With AM05, we obtain for Fr2NaScBr2Cl4 (I4/mmm) a volume of the conventional unit cell (20 atoms) of 640.9 Å³.
With DFT (LDA), we obtain for NiS2 (R-3m) a conventional cell volume (hexagonal axes, Z = 3) of 145.0 Å³.
With PET-OMAD-S (machine-learned potential), we obtain for Nb12Ta3Mo (No. 38) a cell volume V of 557.2 Å³ and a number of atoms in the cell of 32.
With DFT (r2SCAN), we obtain for Ta2W3Mo2 (No. 12) a unit cell volume (Z = 2) of 228.3 Å³.
Calculations on Ti8Sn15TeO48 (P1) with hybrid DFT (HSE06) yield a unit cell volume of 833.8 Å³, a number of atoms in the cell of 72 and a volume per atom of 11.58 Å³.
With hybrid DFT (HSE06), we obtain for Hf4Fe4Ir2Rh2AlIn3 (No. 42) a cell volume of 992.8 Å³ and a number of formula units Z of 4.
With DFT (r2SCAN), we obtain for V64NiAl31C32 (No. 187) a unit cell volume (Z = 1) of 1510 Å³ and a volume per atom of 11.80 Å³.
With r2SCAN+rVV10, we obtain for Na2ZrSnSe4 (No. 10) a conventional cell volume of 195.8 Å³, a number of atoms in the cell of 8 and a volume per atom of 24.47 Å³.
With DFT (PBE), we obtain for LaMn3Ga2 (No. 191) a conventional cell volume (18 atoms) of 313.4 Å³.
Calculations on Mn4Fe2PtNi3 (P4mm) with DFT (r2SCAN) (remark: doubtful: it relaxed to a cell whose proportions differ from the given one's by over 8%) yield a unit cell volume (10 atoms) of 129.5 Å³.
With hybrid DFT (HSE06), we obtain for Pb2SnS3 (No. 59) a conventional cell volume (Z = 2) of 321.9 Å³.
Calculations on MgC2 (P42/mnm) with hybrid DFT (HSE06) yield a volume of the unit cell of 76.32 Å³, a number of atoms in the cell of 6 and a volume per atom of 12.72 Å³.
With PET-OMat-S+D3(BJ) (machine-learned potential), we obtain for 2H beta-gallium monoselenide a unit cell volume (8 atoms) of 196.4 Å³.
Calculations on WCu (P4/mmm) with PET-MAD-S 1.6 (machine-learned potential) yield a volume of the unit cell (Z = 1) of 27.50 Å³.
Calculations on Na2CdSiSe4 (No. 121) with DFT (r2SCAN) yield a volume of the unit cell of 383.7 Å³, a number of atoms in the cell of 16 and a volume per atom of 23.98 Å³.
Calculations on MoSi2-type Hf2Cu (No. 139) with r2SCAN+D4 yield a unit cell volume (6 atoms) of 110.6 Å³.
With DFT (PBE), we obtain for Ba2P7Cl (P21/m) a conventional cell volume of 524.4 Å³ and a number of formula units Z of 2.
Calculations on WVN (R3m) with DFT (r2SCAN) yield a volume of the conventional unit cell (hexagonal axes) of 101.3 Å³ and a number of formula units Z of 3.
Calculations on YScO4 (No. 8) with DFT (PBEsol) yield a volume of the unit cell (Z = 2) of 138.3 Å³ and a volume per atom of 11.53 Å³.
Calculations on barium zirconium oxide (BaZrO3) (No. 140) with DFT (r2SCAN) yield a unit cell volume of 297.6 Å³ and a number of formula units Z of 4.
Calculations on SbGaSe2Te (No. 8) with PBE+D3(BJ) yield a unit-cell volume (Z = 4) of 508.3 Å³ and a volume per atom of 25.42 Å³.
With MACE-MPA-0 (machine-learned potential), we obtain for PdRuOs4 (No. 67) a volume of the unit cell of 357.8 Å³ and a number of formula units Z of 4.
With DFT (r2SCAN), we obtain for Sr2IrPtSi2 (No. 115) a unit-cell volume (6 atoms) of 147.6 Å³.
Calculations on diarsenic tritelluride (As2Te3) (No. 12) with PET-OMat-S+D3(BJ) (machine-learned potential) yield a unit cell volume of 551.0 Å³ and a number of atoms in the cell of 20.